According to r2SCAN+rVV10, monoclinic BiZnCl₅ (C2/c, monoclinic) has a quadrupole coupling size (Zn) of 6.18 MHz and a highest NQR line (Zn) of 1.81 MHz.
According to r2SCAN, KLi6IrO6 (R-3m) has a quadrupole coupling size (Li) of 0.184 MHz, a highest NQR line (Li) of 0.094 MHz, a field gradient Vzz (O) of 9.41 ×10²¹ V/m², a field gradient's asymmetry (O) of 0.42, a quadrupole coupling size (O) of 5.83 MHz and a highest NQR line (O) of 1.69 MHz.
According to r2SCAN, rhombohedral BaNiIr₂ (R3̄m, rhombohedral) has a quadrupole coupling size (Ni) of 7.62 MHz and a highest NQR line (Ni) of 3.81 MHz.
At the r2SCAN+rVV10 level, monoclinic Fr₂(OH)Br (P2₁/m, monoclinic) shows a quadrupole coupling size (H) of 0.316 MHz, a highest NQR line (H) of 0.238 MHz, a field gradient Vzz (Br) of -1.07 ×10²¹ V/m², a field gradient's asymmetry (Br) of 0.47, a quadrupole coupling size (Br) of 8.01 MHz and a highest NQR line (Br) of 4.15 MHz.
According to r2SCAN+rVV10, rhombohedral Bi₂MnTe₄ (R3̄m, rhombohedral) has a quadrupole coupling size (Mn) of 3.09 MHz and a highest NQR line (Mn) of 0.926 MHz.
At the r2SCAN level, tetragonal KCd₂GaO₄ (I4̄2m, tetragonal) shows a quadrupole coupling size (O) of 4.44 MHz and a highest NQR line (O) of 1.33 MHz.
At the r2SCAN level, monoclinic NaInW₂O₈ (P2/c, monoclinic) shows a quadrupole coupling size (In) of 103 MHz, a highest NQR line (In) of 15.8 MHz, a field gradient Vzz (W) of -15.5 ×10²¹ V/m² and a field gradient's asymmetry (W) of 0.94.
According to r2SCAN, tetragonal Sr₂ZrPt₇Ge₃ (I4̄m2, tetragonal) has a quadrupole coupling size (Zr) of 3.26 MHz and a highest NQR line (Zr) of 0.979 MHz.
According to r2SCAN, tetragonal Ta₂NiRu₅B₂ (P4/mbm, tetragonal) has a quadrupole coupling size (B) of 0.250 MHz and a highest NQR line (B) of 0.138 MHz.
According to r2SCAN, tetragonal SrCaSi₂P₄ (I4̄, tetragonal) has a quadrupole coupling size (Ca) of 3.43 MHz, a highest NQR line (Ca) of 0.735 MHz, a field gradient Vzz (P) of 5.59 ×10²¹ V/m² and a field gradient's asymmetry (P) of 0.66.
According to r2SCAN, monoclinic Y₄MnIn (C2/m, monoclinic) has a quadrupole coupling size (In) of 53.2 MHz and a highest NQR line (In) of 8.47 MHz.
According to r2SCAN, orthorhombic BiTaW₂O₁₀ (Amm2, orthorhombic) has a quadrupole coupling size (Ta) of 2263 MHz, a highest NQR line (Ta) of 468 MHz, a field gradient Vzz (W) of 41.6 ×10²¹ V/m² and a field gradient's asymmetry (W) of 0.40.